Computed values

Crystal; Space group; Theory; Result
Pa2ZnSi3; P-6m2; r2SCAN; "permittivity at 633 nm (ε1) 5.9; permittivity at 633 nm (ε2) 18"
Li3PTe4; P-43m; MVS; electron effective mass 0.74 electron masses